Formula  Symmetry  Method  Result  experiment
VCrO4-III  -  HSE06  sizes of the largest moments within atomic spheres (Cr) 2.42 μB  ordered moment = 2.1 μB (VCrO4 type, for Cr, neutron diffraction)
ULiSiO5  C2/c, no. 15  HSE06  sizes of the largest moments within atomic spheres (U) 0.88 μB  -
Ni(H2PO4)2·2H2O  P21/c, no. 14  HSE06  sizes of the largest moments within atomic spheres (Ni) 1.76 μB  -
Mn5LiCl12  C2/m, no. 12  HSE06  sizes of the largest moments within atomic spheres (Mn) 4.49 μB  -
MoNbTe4  Pm, no. 6  HSE06  sizes of the largest moments within atomic spheres (Mo) 0.67 μB  -
Cu2Sr2O5  Ima2, no. 46  HSE06  sizes of the largest moments within atomic spheres (Cu) 0.87 μB; sizes of the largest moments within atomic spheres (O) 0.30 μB  -
NiPS  Pmn21  HSE06  sizes of the largest moments within atomic spheres (Ni) 1.02 μB  -
K3CdNi2F9  P-3m1  HSE06  sizes of the largest moments within atomic spheres (Ni) 1.75 μB  -
KPbFe2I8  P1  HSE06  sizes of the largest moments within atomic spheres (Fe) 3.87 μB; sizes of the largest moments within atomic spheres (I) 0.14 μB  -
Ga2MnI2Br6  C2/m, no. 12  HSE06  sizes of the largest moments within atomic spheres (Mn) 4.55 μB  -
Co2TlCsCl8  P-1, no. 2  HSE06  sizes of the largest moments within atomic spheres (Co) 2.92 μB; sizes of the largest moments within atomic spheres (Cl) 0.17 μB  -
double perovskite CrFeLa2O6  P21/c, no. 14  HSE06  sizes of the largest moments within atomic spheres (Fe) 4.02 μB; sizes of the largest moments within atomic spheres (Cr) 2.36 μB  -
Ag2KGeF8  P-1, no. 2  HSE06  sizes of the largest moments within atomic spheres (Ag) 0.30 μB; sizes of the largest moments within atomic spheres (F) 0.17 μB  -
CoZnSrF6  P-31c, no. 163  HSE06  sizes of the largest moments within atomic spheres (Co) 2.66 μB  -
RbLiPa2S5  I4/mcm  HSE06  sizes of the largest moments within atomic spheres (Pa) 0.86 μB  -
HfAgSi2O7  C2, no. 5  HSE06  sizes of the largest moments within atomic spheres (Ag) 0.54 μB  -
FeBa2SbO6  Fm-3m, no. 225  HSE06  sizes of the largest moments within atomic spheres (Fe) 4.07 μB  -
Sr6NiRu2O12  C2/m  HSE06  sizes of the largest moments within atomic spheres (Ni) 1.70 μB; sizes of the largest moments within atomic spheres (Ru) 1.55 μB; sizes of the largest moments within atomic spheres (O) 0.19 μB  -
Fe9Al15O32  C2  HSE06  sizes of the largest moments within atomic spheres (Fe) 4.01 μB  -
Fe3Sb4O6F6  R3m, no. 160  HSE06  sizes of the largest moments within atomic spheres (Fe) 3.49 μB  -
MgAg3F7  C2/m, no. 12  HSE06  sizes of the largest moments within atomic spheres (Ag) 0.60 μB; sizes of the largest moments within atomic spheres (F) 0.10 μB  -
InCuF5  C2/c, no. 15  HSE06  sizes of the largest moments within atomic spheres (Cu) 0.83 μB  -
Ba5Sb2  C2/c  HSE06  sizes of the largest moments within atomic spheres (Ba) 0.12 μB  -
VCaK2F6  Fm-3m, no. 225  HSE06  sizes of the largest moments within atomic spheres (V) 2.26 μB  -
Ti3SeBr7  P3  HSE06  sizes of the largest moments within atomic spheres (Ti) 0.86 μB  -
K2Ce2CoO6  C2/m  HSE06  sizes of the largest moments within atomic spheres (Co) 2.58 μB  -
CsAgF3  I4/mmm  HSE06  sizes of the largest moments within atomic spheres (Ag) 0.59 μB; sizes of the largest moments within atomic spheres (F) 0.11 μB  -
ReMoNa2O6  P21/c, no. 14  HSE06  sizes of the largest moments within atomic spheres (Mo) 1.08 μB  -
Cu3Se2O6Br2  C2/m, no. 12  HSE06  sizes of the largest moments within atomic spheres (Cu) 0.72 μB  -
YYbSe3  Cmcm, no. 63  HSE06  sizes of the largest moments within atomic spheres (Yb) 0.95 μB  -
BaPa2Se5  I4/mcm  HSE06  sizes of the largest moments within atomic spheres (Pa) 0.89 μB  -
FeCoYO5  P21/c, no. 14  HSE06  sizes of the largest moments within atomic spheres (Fe) 3.85 μB; sizes of the largest moments within atomic spheres (Co) 0.97 μB  -